Simulation summary

Formula  Symmetry  Theory  Result
orthorhombic Bi(SH)S  No. 62  r2SCAN+rVV10  band centre from the valence band top (filled shells, S 3p) -2.21 eV
ZnSnBr4  C2/c  r2SCAN+rVV10  band centre from the valence band top (filled shells, Br 4p) -2.08 eV
InAlP2Se8  P222  r2SCAN+rVV10  band centre from the valence band top (filled shells, Se 4p) -2.31 eV
monoclinic manganese thiogallate  No. 6  r²SCAN  band centre from the valence band top (filled shells, S 3p) -3.21 eV
monoclinic Ba₃GeSe₄  No. 6  r2SCAN+rVV10  band centre from the valence band top (filled shells, Se 4p) -1.40 eV
K2NaPuBr6  P21/c  r2SCAN+U  band centre from the valence band top (filled shells, Br 4p) -1.93 eV
K2InCrBr6  P21/c  r2SCAN+U+rVV10  band centre from the valence band top (filled shells, Cr 3d) -3.10 eV; electrons per atom (filled shells, Br 4p) 5.5; band centre from the valence band top (filled shells, Br 4p) -2.87 eV
tetragonal Fr₂PbBr₂Cl₂  No. 139  r2SCAN+rVV10  band centre from the valence band top (filled shells, Cl 3p) -2.77 eV
monoclinic BaUI₆  No. 9  r2SCAN+rVV10  band centre from the valence band top (filled shells, I 5p) -1.88 eV
monoclinic Rb₃Ba₂NpTe₆  No. 12  r2SCAN+rVV10  band centre from the valence band top (filled shells, Np 5f) -0.90 eV; electrons per atom (filled shells, Te 5s) 1.8; band centre from the valence band top (filled shells, Te 5s) -9.43 eV; electrons per atom (filled shells, Te 5p) 4.9; band centre from the valence band top (filled shells, Te 5p) -1.03 eV
RbMgAsS3  P21/m  r2SCAN+rVV10  band centre from the valence band top (filled shells, S 3p) -1.85 eV
orthorhombic Y₂TeS₂  No. 71  r2SCAN+rVV10  band centre from the valence band top (filled shells, S 3p) -2.33 eV
CsPaH2Cl8  P-1  r2SCAN+rVV10  band centre from the valence band top (filled shells, H 1s) -4.59 eV; electrons per atom (filled shells, Cl 3p) 5.3; band centre from the valence band top (filled shells, Cl 3p) -1.17 eV
tetragonal copper magnesium tin selenide  No. 82  r²SCAN  band centre from the valence band top (filled shells, Se 4p) -3.52 eV
orthorhombic KLaHgSe₃  No. 63  r2SCAN+rVV10  band centre from the valence band top (filled shells, Hg 5d) -6.56 eV; electrons per atom (filled shells, Se 4p) 4.8; band centre from the valence band top (filled shells, Se 4p) -1.46 eV
rhombohedral GaMo₄S₈  -  r²SCAN  band centre from the valence band top (filled shells, S 3p) -3.73 eV
tetragonal BaPr₂MnS₅  No. 140  r²SCAN  band centre from the valence band top (filled shells, S 3p) -2.40 eV
monoclinic Cs₃LaCl₆  No. 15  r2SCAN+rVV10  band centre from the valence band top (filled shells, Cl 3p) -0.82 eV
orthorhombic BaAu₂SiTe₄  No. 23  r2SCAN+rVV10  band centre from the valence band top (filled shells, Te 5s) -11.60 eV; electrons per atom (filled shells, Te 5p) 4.6; band centre from the valence band top (filled shells, Te 5p) -3.10 eV
Tl2BrCl  P4/mmm  r2SCAN+rVV10  band centre from the valence band top (filled shells, Cl 3p) -2.30 eV
TlAgOsCl6  C2  r2SCAN+rVV10  band centre from the valence band top (filled shells, Os 5d) -3.54 eV; electrons per atom (filled shells, Cl 3p) 5.4; band centre from the valence band top (filled shells, Cl 3p) -3.55 eV
Ag2US3  C2/m  r²SCAN  band centre from the valence band top (filled shells, S 3p) -3.34 eV
tetragonal NaAg₂SbS₄  No. 121  r2SCAN+rVV10  band centre from the valence band top (filled shells, S 3p) -2.76 eV
CsAgPS3  C2/m  r2SCAN+rVV10  band centre from the valence band top (filled shells, S 3p) -2.19 eV